DFT results

## Rh2O3(II)-type Fe2O3 in Pbcn
r²SCAN+U results
total magnetic moment per formula unit: 0.00 μB

## CNOs₂Tc₄ in P6̄m2, hexagonal
DFT (r2SCAN) results
total magnetic moment per formula unit: 0.00 μB

## NbTa₂VSe₈ (niobium tantalum vanadium selenide) in P1̄, triclinic
hybrid DFT (HSE06) results
remark: not the ground state
total magnetic moment per formula unit: 3.33 μB

## Fe-Pt-Ni compound Fe₂PtNi₂ in R3̄m, rhombohedral
DFT (PBEsol) results
remark: another spin order may be lower
total magnetic moment per formula unit: 6.95 μB

## Ta-Ti-Co-Al compound TaTiCo₄Al₄ in Cmmm, orthorhombic
DFT (PBEsol) results
remark: another spin order may be lower
total magnetic moment per formula unit: 5.25 μB

## Ca3Pd12Ag in Im-3m
BEEF-vdW results
total magnetic moment per formula unit: 0.00 μB

## Sr₆Cr₅PtO₁₈ (strontium chromium platinum oxide) in P3m1, trigonal
DFT (r2SCAN) results
remark: another spin order may be lower
total magnetic moment per formula unit: 0.81 μB

## La-Au-Tl compound La₂AuTl in Pmma, orthorhombic
DFT (r2SCAN) results
total magnetic moment per formula unit: 0.00 μB

## Y-Cu-Al compound YCuAl in Cmcm, orthorhombic
DFT (r2SCAN) results
total magnetic moment per formula unit: 0.00 μB

## CaHfN₂ (calcium hafnium nitride) in R3̄m, rhombohedral
r²SCANh results
total magnetic moment per formula unit: 0.00 μB

## FeNbSe₄ (iron niobium selenide) in P2/m, monoclinic
DFT (PBEsol) results
total magnetic moment per formula unit: 0.00 μB

## Ni7VS16 in R-3
DFT (r2SCAN) results
remark: the magnetic order is undecided
total magnetic moment per formula unit: 1.00 μB

## Ru₂VO₆ (ruthenium vanadium oxide) in P4₂/mnm, tetragonal
r²SCAN+U results
remark: the magnetic order is undecided
total magnetic moment per formula unit: 1.00 μB

## SiTe₂ in I4̄3m, cubic
r²SCAN+rVV10 results
total magnetic moment per formula unit: 0.00 μB

## C₃Te₂Zr₄ in P6₃/mmc, hexagonal
DFT (r2SCAN) results
total magnetic moment per formula unit: 0.00 μB

## BaAl₂Si₂ (barium aluminum silicide) in I4/mmm, tetragonal
DFT (PBEsol) results
total magnetic moment per formula unit: 0.00 μB